{"formula": "amorphous Al40Si30Mg23P7 oxide", "xc": "r²SCAN+rVV10", "remark": "a learned potential made the glass", "volumetric mass density [g/cm³]": 2.85}
{"formula": "a-Sb19Se81 (at.%)", "xc": "r²SCAN+rVV10", "mass per unit volume [g/cm³]": 4.686, "mean bond distance [angstrom]": 2.512}
{"formula": "MnIrP8", "sg": "#2", "xc": "r²SCAN", "crystal density [g/cm³]": 5.48, "atomisation energy per atom [eV per atom]": 4.15}
{"formula": "YInTe3", "sg": "#40", "xc": "r²SCAN+rVV10", "remark": "elastically unstable", "crystal density [g/cm³]": 5.16}
{"formula": "Ga2TiS5", "sg": "#11", "case": "spin-restricted", "xc": "r²SCAN+rVV10", "crystal density [g/cm³]": 3.28, "atomisation energy per atom [eV per atom]": 4.31}
{"formula": "TaIr", "sg": "Pnma", "xc": "r²SCAN", "crystal density [g/cm³]": 19.07, "⟨dNN⟩ (Ir site, 11-fold coordination) [angstrom]": 2.794}
{"formula": "Be2ZnPo3", "sg": "#43", "xc": "r²SCAN", "crystal density [g/cm³]": 7.21, "energy relative to the most stable decomposition products [meV per atom]": 9, "atomisation energy per atom [eV per atom]": 2.78}
{"formula": "NaLuTe2", "sg": "P3m1", "case": "P3m1 order with 38% unlike pairs", "xc": "r²SCAN", "crystal density [g/cm³]": 6.101, "nearest-neighbor distance averaged over all atoms [angstrom]": 3.061, "cell parameter a [angstrom]": 4.246, "lattice constant c [angstrom]": 31.60}